DFT results

## InSe (space group R3m)
HSE06+D3 results
magnetic moment per formula unit: 0.00 μB

## CaMn4Fe3O12 (space group Im-3)
r2SCAN meta-GGA results
magnetic moment per formula unit: 0.00 μB

## TiVFeCo (space group F-43m)
DFT (PBEsol) results
remark: another spin order may be lower
magnetic moment per formula unit: 1.69 μB

## sodium triniobate (NaNb3O8) (space group P21/m)
r2SCAN meta-GGA results
magnetic moment per formula unit: 0.00 μB

## MnGeS3 (space group Cmcm)
LDA+U results
remark: another spin order may be lower
magnetic moment per formula unit: 4.10 μB

## IrP2O5 (space group Cm)
r2SCAN+rVV10 results
magnetic moment per formula unit: 0.00 μB

## K4Hf5O12 (space group P-3m1)
r2SCAN meta-GGA results
magnetic moment per formula unit: 0.00 μB

## V12Au3Ge (space group Pmmm)
r2SCAN meta-GGA results
magnetic moment per formula unit: 0.00 μB